DFT results

Calculations on H in W with 10 ppm vacancies at 500 °C with PBE with harmonic solubility and trapping yield a log10 of the apparent Sieverts constant in mol m⁻³ Pa^(−1/2) of -2.93.